DFT results

Compound & Symmetry & Functional & Remark & Result & measured \\
\hline
NH4LiPO3F & P21/c & r2SCAN+rVV10 & - & heat capacity C$_{v}$ at 50 K 23 J/(mol K); heat capacity C$_{v}$ at 100 K 56 J/(mol K); heat capacity C$_{v}$ at 200 K 108 J/(mol K); heat capacity C$_{v}$ at 298 K 140 J/(mol K); heat capacity C$_{v}$ at 600 K 191 J/(mol K); heat capacity C$_{v}$ at 1000 K 224 J/(mol K) & - \\
CuGaSnSe$_{4}$ & #82 & r2SCAN+rVV10 & - & heat capacity C$_{v}$ at 50 K 64.4 J/(mol K); heat capacity C$_{v}$ at 100 K 119.0 J/(mol K); heat capacity C$_{v}$ at 200 K 156.1 J/(mol K); heat capacity C$_{v}$ at 298 K 165.9 J/(mol K); heat capacity C$_{v}$ at 600 K 172.2 J/(mol K); heat capacity C$_{v}$ at 1000 K 173.6 J/(mol K) & - \\
CrPt & P4/mmm & PBEsol+DMFT & not the ground state & γ 21.50 mJ/(mol K²) & - \\
Ag$_{2}$MnSnS$_{4}$ & #121 & DFT (r2SCAN) & - & heat capacity C$_{v}$ at 50 K 72.0 J/(mol K); heat capacity C$_{v}$ at 100 K 121.6 J/(mol K); heat capacity C$_{v}$ at 200 K 169.6 J/(mol K); heat capacity C$_{v}$ at 298 K 184.8 J/(mol K); heat capacity C$_{v}$ at 600 K 196.0 J/(mol K); heat capacity C$_{v}$ at 1000 K 198.4 J/(mol K) & - \\
NbTcSi & #189 & r2SCAN, harmonic & - & r2SCAN ratio of the top to the bottom of the first phonon gap (1 if gapless) 1.28; ZPVE (r²SCAN) 44.9 meV atom⁻¹; r2SCAN vibrational entropy at 298 K 76.5 J/(mol K) & - \\
A7 P & - & r2SCAN+rVV10 & - & energy above hull (E$_{hull}$) 59 meV atom⁻¹; E$_{coh}$ 3.49 eV/atom; total DOS at the Fermi energy 0.13 per eV per atom; band value of the electronic specific heat coefficient 0.30 mJ/(mol K²); mass per unit volume 3.26 g/cm³ & P (cubic P4, I-43m): density = 1820 kg/m³ (298 K); P (phase not stated): cohesive energy = 314.6 kJ/mol, or 3.261 eV per atom (atomisation enthalpy at 298 K) \\
TaAu$_{2}$Zn & #123 & DFT (r2SCAN) & - & energy above hull (E$_{hull}$) 58 meV atom⁻¹; E$_{coh}$ 4.20 eV/atom; total DOS at the Fermi energy 0.62 per eV per atom; band value of the electronic specific heat coefficient 5.88 mJ/(mol K²); mass per unit volume 16.13 g/cm³; formation energy E$_{f}$ calculated with spin–orbit coupling (SOC) -0.156 eV/atom & - \\
La$_{2}$Pd$_{2}$Cu & #71 & DFT (r2SCAN) & - & energy above hull (E$_{hull}$) 68 meV atom⁻¹; E$_{coh}$ 4.61 eV/atom; total DOS at the Fermi energy 0.75 per eV per atom; band value of the electronic specific heat coefficient 8.85 mJ/(mol K²); mass per unit volume 8.26 g/cm³ & - \\
Hf$_{2}$ZrTa$_{3}$Cr$_{6}$ & #65 & PBEsol+DMFT & - & γ 82.20 mJ/(mol K²) & - \\
SrPdGe$_{3}$ & #107 & DFT (r2SCAN) & - & energy above hull (E$_{hull}$) 0.0 meV atom⁻¹; E$_{coh}$ 4.07 eV/atom; total DOS at the Fermi energy 0.34 per eV per atom; band value of the electronic specific heat coefficient 4.05 mJ/(mol K²); mass per unit volume 6.62 g/cm³ & - \\
CoRhAs & Pnma & r2SCAN, harmonic, at constant volume & - & r2SCAN harmonic phonon heat capacity at 298 K 69.9 J/(mol K) & - \\
Sr$_{2}$LaZn$_{6}$ & #191 & DFT (r2SCAN) & - & energy above hull (E$_{hull}$) 21 meV atom⁻¹; E$_{coh}$ 2.09 eV/atom; total DOS at the Fermi energy 0.83 per eV per atom; band value of the electronic specific heat coefficient 17.55 mJ/(mol K²); mass per unit volume 5.37 g/cm³ & - \\